Formula & Space group & Method & Computed band gap Eg [eV] \\
\hline
Y₂Pt₄In₃ & P-3m1 & r²SCAN-L & 0.00 \\